| Compound | Space group | System | Method | Remark | Result |
|---|---|---|---|---|---|
| YSc$_{2}$N$_{3}$ | #164 | electron transport | r2SCAN + SOC | The undoped crystal's own electrons and holes change the coefficient by 10 μV/K or more up to 10¹⁹ per cm³ at 600 K and up to 10¹⁹ at 900 K, and the second set's often at heavier doping and lower temperature too. Those values hang on the gap, and on giving electrons and holes the same relaxation time. r2SCAN usually makes a gap too narrow. HSE06 gives these bands a gap of 0.90 eV | Seebeck coefficient at 300 K (doping 1e+18 per cm³) -446 μV/K; Seebeck coefficient at 300 K (doping 1e+19 per cm³) -252 μV/K; Seebeck coefficient at 300 K (doping 1e+20 per cm³) -92 μV/K; Seebeck coefficient at 300 K (doping 1e+21 per cm³) -24 μV/K |
| ordered Mg$_{0.5}$Zn$_{0.5}$SiAs$_{2}$ | #82 | electron transport | HSE06 + SOC | - | Seebeck coefficient at 300 K (doping 1e+18 per cm³) -373 μV/K; Seebeck coefficient at 300 K (doping 1e+19 per cm³) -190 μV/K; Seebeck coefficient at 300 K (doping 1e+20 per cm³) -108 μV/K; Seebeck coefficient at 300 K (doping 1e+21 per cm³) -40 μV/K |
| CaBi2Te4 | R-3m | holes | r2SCAN + SOC | The undoped crystal's own electrons and holes change the coefficient by 10 μV/K or more up to 10¹⁸ per cm³ at 300 K, up to 10¹⁹ at 600 K and up to 10²⁰ at 900 K, and the second set's often at heavier doping and lower temperature too. Those values, of which some even have their sign reversed, hang on the gap, and on giving electrons and holes the same relaxation time. r2SCAN usually makes a gap too narrow. HSE06 gives these bands a gap of 0.16 eV | Seebeck coefficient at 300 K (doping 1e+18 per cm³) 91 μV/K; Seebeck coefficient at 300 K (doping 1e+19 per cm³) 184 μV/K; Seebeck coefficient at 300 K (doping 1e+20 per cm³) 70 μV/K |
| Cd$_{3}$TeO$_{6}$ | #148 | electron transport | r2SCAN + SOC | - | Seebeck coefficient at 300 K (doping 1e+18 per cm³) -314 μV/K; Seebeck coefficient at 300 K (doping 1e+19 per cm³) -136 μV/K; Seebeck coefficient at 300 K (doping 1e+20 per cm³) -36 μV/K |
| LaY$_{7}$O$_{12}$ | #15 | electron transport | r2SCAN + SOC | - | Seebeck coefficient at 300 K (doping 1e+18 per cm³) -431 μV/K; Seebeck coefficient at 300 K (doping 1e+19 per cm³) -238 μV/K; Seebeck coefficient at 300 K (doping 1e+20 per cm³) -82 μV/K; Seebeck coefficient at 300 K (doping 1e+21 per cm³) -29 μV/K |
| LaOBr | P4/nmm | holes | r2SCAN + SOC | - | Seebeck coefficient at 300 K (doping 1e+18 per cm³) 573 μV/K; Seebeck coefficient at 300 K (doping 1e+19 per cm³) 380 μV/K; Seebeck coefficient at 300 K (doping 1e+20 per cm³) 216 μV/K; Seebeck coefficient at 300 K (doping 1e+21 per cm³) 96 μV/K |
| GaS | #166 | electron transport | HSE06 + SOC | - | Seebeck coefficient at 300 K (doping 1e+18 per cm³) -538 μV/K; Seebeck coefficient at 300 K (doping 1e+19 per cm³) -341 μV/K; Seebeck coefficient at 300 K (doping 1e+20 per cm³) -157 μV/K; Seebeck coefficient at 300 K (doping 1e+21 per cm³) -46 μV/K |
| orthorhombic AgNO$_{3}$ | - | p-type transport | HSE06 + SOC | - | Seebeck coefficient at 300 K (doping 1e+18 per cm³) 610 μV/K; Seebeck coefficient at 300 K (doping 1e+19 per cm³) 412 μV/K; Seebeck coefficient at 300 K (doping 1e+20 per cm³) 221 μV/K |
| YAgSe$_{2}$ | #113 | p-type transport | r2SCAN + SOC | - | Seebeck coefficient at 300 K (doping 1e+18 per cm³) 422 μV/K; Seebeck coefficient at 300 K (doping 1e+19 per cm³) 230 μV/K; Seebeck coefficient at 300 K (doping 1e+20 per cm³) 78 μV/K; Seebeck coefficient at 300 K (doping 1e+21 per cm³) 49 μV/K |
| ZnAl$_{2}$B$_{28}$ | #1 | electron transport | r2SCAN + SOC | The undoped crystal's own electrons and holes change the coefficient by 10 μV/K or more up to 10¹⁹ per cm³ at 900 K, and the second set's often at heavier doping and lower temperature too. Those values hang on the gap, and on giving electrons and holes the same relaxation time. r2SCAN usually makes a gap too narrow. HSE06 gives these bands a gap of 1.27 eV | Seebeck coefficient at 300 K (doping 1e+18 per cm³) -560 μV/K; Seebeck coefficient at 300 K (doping 1e+19 per cm³) -364 μV/K; Seebeck coefficient at 300 K (doping 1e+20 per cm³) -182 μV/K; Seebeck coefficient at 300 K (doping 1e+21 per cm³) -43 μV/K |
| 2H-WS$_{2}$ | - | p-type transport | HSE06 + SOC | - | Seebeck coefficient at 300 K (doping 1e+18 per cm³) 427 μV/K; Seebeck coefficient at 300 K (doping 1e+19 per cm³) 232 μV/K; Seebeck coefficient at 300 K (doping 1e+20 per cm³) 80 μV/K; Seebeck coefficient at 300 K (doping 1e+21 per cm³) 34 μV/K |
| MgGaRhO$_{4}$ | #74 | electron transport | HSE06 + SOC | - | Seebeck coefficient at 300 K (doping 1e+18 per cm³) -412 μV/K; Seebeck coefficient at 300 K (doping 1e+19 per cm³) -221 μV/K; Seebeck coefficient at 300 K (doping 1e+20 per cm³) -74 μV/K; Seebeck coefficient at 300 K (doping 1e+21 per cm³) -50 μV/K |
| Sr6SnO8 | Fm-3m | electrons | r2SCAN + SOC | - | Seebeck coefficient at 300 K (doping 1e+18 per cm³) -376 μV/K; Seebeck coefficient at 300 K (doping 1e+19 per cm³) -188 μV/K; Seebeck coefficient at 300 K (doping 1e+20 per cm³) -56 μV/K |
| CuZn2InSe4 | I-42m | electrons | r2SCAN + SOC | The undoped crystal's own electrons and holes change the coefficient by 10 μV/K or more up to 10¹⁸ per cm³ at 900 K, and the second set's often at heavier doping and lower temperature too. Those values hang on the gap, and on giving electrons and holes the same relaxation time. r2SCAN usually makes a gap too narrow. HSE06 gives these bands a gap of 1.37 eV | Seebeck coefficient at 300 K (doping 1e+18 per cm³) -193 μV/K; Seebeck coefficient at 300 K (doping 1e+19 per cm³) -64 μV/K |
| ReNCl4 | I4 | electrons | r2SCAN + SOC | The undoped crystal's own electrons and holes change the coefficient by 10 μV/K or more up to 10¹⁹ per cm³ at 900 K, and the second set's often at heavier doping and lower temperature too. Those values hang on the gap, and on giving electrons and holes the same relaxation time. r2SCAN usually makes a gap too narrow. HSE06 gives these bands a gap of 1.87 eV | Seebeck coefficient at 300 K (doping 1e+18 per cm³) -594 μV/K; Seebeck coefficient at 300 K (doping 1e+19 per cm³) -396 μV/K; Seebeck coefficient at 300 K (doping 1e+20 per cm³) -206 μV/K; Seebeck coefficient at 300 K (doping 1e+21 per cm³) -68 μV/K |
| Cd$_{2}$P$_{2}$O$_{7}$ | #2 | electron transport | HSE06 + SOC | - | Seebeck coefficient at 300 K (doping 1e+18 per cm³) -387 μV/K; Seebeck coefficient at 300 K (doping 1e+19 per cm³) -198 μV/K; Seebeck coefficient at 300 K (doping 1e+20 per cm³) -61 μV/K |
| CdP$_{2}$ | #98 | electron transport | r2SCAN + SOC | The undoped crystal's own electrons and holes change the coefficient by 10 μV/K or more up to 10¹⁸ per cm³ at 900 K, and the second set's often at heavier doping and lower temperature too. Those values hang on the gap, and on giving electrons and holes the same relaxation time. r2SCAN usually makes a gap too narrow. HSE06 gives these bands a gap of 1.36 eV | Seebeck coefficient at 300 K (doping 1e+18 per cm³) -404 μV/K; Seebeck coefficient at 300 K (doping 1e+19 per cm³) -213 μV/K; Seebeck coefficient at 300 K (doping 1e+20 per cm³) -68 μV/K |
| SnSb$_{2}$Te$_{4}$ | #166 | p-type transport | r2SCAN + SOC | The undoped crystal's own electrons and holes change the coefficient by 10 μV/K or more up to 10¹⁸ per cm³ at 300 K, up to 10¹⁹ at 600 K and up to 10²⁰ at 900 K, and the second set's often at heavier doping and lower temperature too. Those values hang on the gap, and on giving electrons and holes the same relaxation time. r2SCAN usually makes a gap too narrow. HSE06 gives these bands a gap of 0.12 eV | Seebeck coefficient at 300 K (doping 1e+19 per cm³) 240 μV/K; Seebeck coefficient at 300 K (doping 1e+20 per cm³) 129 μV/K; Seebeck coefficient at 300 K (doping 1e+21 per cm³) 32 μV/K |
| LaV$_{3}$O$_{9}$ | #20 | electron transport | HSE06 + SOC | - | Seebeck coefficient at 300 K (doping 1e+18 per cm³) -647 μV/K; Seebeck coefficient at 300 K (doping 1e+19 per cm³) -450 μV/K; Seebeck coefficient at 300 K (doping 1e+20 per cm³) -257 μV/K; Seebeck coefficient at 300 K (doping 1e+21 per cm³) -85 μV/K |
| Ga$_{3}$AsS$_{3}$ | #8 | electron transport | r2SCAN + SOC | - | Seebeck coefficient at 300 K (doping 1e+18 per cm³) -294 μV/K; Seebeck coefficient at 300 K (doping 1e+19 per cm³) -129 μV/K; Seebeck coefficient at 300 K (doping 1e+20 per cm³) -64 μV/K |
| LaYCu$_{2}$O$_{2}$S$_{2}$ | #99 | p-type transport | r2SCAN + SOC | - | Seebeck coefficient at 300 K (doping 1e+18 per cm³) 612 μV/K; Seebeck coefficient at 300 K (doping 1e+19 per cm³) 414 μV/K; Seebeck coefficient at 300 K (doping 1e+20 per cm³) 224 μV/K; Seebeck coefficient at 300 K (doping 1e+21 per cm³) 76 μV/K |
| hexagonal Ga$_{2}$S$_{3}$ | #169 | p-type transport | HSE06 + SOC | - | Seebeck coefficient at 300 K (doping 1e+18 per cm³) 600 μV/K; Seebeck coefficient at 300 K (doping 1e+19 per cm³) 403 μV/K; Seebeck coefficient at 300 K (doping 1e+20 per cm³) 216 μV/K; Seebeck coefficient at 300 K (doping 1e+21 per cm³) 68 μV/K |
| Sr$_{2}$MgP$_{2}$ | #36 | p-type transport | HSE06 + SOC | - | Seebeck coefficient at 300 K (doping 1e+18 per cm³) 495 μV/K; Seebeck coefficient at 300 K (doping 1e+19 per cm³) 302 μV/K; Seebeck coefficient at 300 K (doping 1e+20 per cm³) 149 μV/K; Seebeck coefficient at 300 K (doping 1e+21 per cm³) 63 μV/K |
| α-Zn$_{3}$(PO$_{4}$)$_{2}$ | - | electron transport | HSE06 + SOC | - | Seebeck coefficient at 300 K (doping 1e+18 per cm³) -392 μV/K; Seebeck coefficient at 300 K (doping 1e+19 per cm³) -202 μV/K; Seebeck coefficient at 300 K (doping 1e+20 per cm³) -64 μV/K |
| Rb$_{2}$KInF$_{6}$ | #14 | electron transport | HSE06 + SOC | - | Seebeck coefficient at 300 K (doping 1e+18 per cm³) -418 μV/K; Seebeck coefficient at 300 K (doping 1e+19 per cm³) -226 μV/K; Seebeck coefficient at 300 K (doping 1e+20 per cm³) -76 μV/K |
| MoO3 | R3c | holes | HSE06 + SOC | - | Seebeck coefficient at 300 K (doping 1e+18 per cm³) 757 μV/K; Seebeck coefficient at 300 K (doping 1e+19 per cm³) 559 μV/K; Seebeck coefficient at 300 K (doping 1e+20 per cm³) 365 μV/K; Seebeck coefficient at 300 K (doping 1e+21 per cm³) 190 μV/K |
| ordered Ba$_{0.5}$Ca$_{0.5}$AgP | #164 | p-type transport | HSE06 + SOC | - | Seebeck coefficient at 300 K (doping 1e+18 per cm³) 376 μV/K; Seebeck coefficient at 300 K (doping 1e+19 per cm³) 191 μV/K; Seebeck coefficient at 300 K (doping 1e+20 per cm³) 58 μV/K |
| podlesnoite (BaCa$_{2}$(CO$_{3}$)$_{2}$F$_{2}$) | - | electron transport | r2SCAN + SOC | - | Seebeck coefficient at 300 K (doping 1e+18 per cm³) -596 μV/K; Seebeck coefficient at 300 K (doping 1e+19 per cm³) -399 μV/K; Seebeck coefficient at 300 K (doping 1e+20 per cm³) -212 μV/K; Seebeck coefficient at 300 K (doping 1e+21 per cm³) -63 μV/K |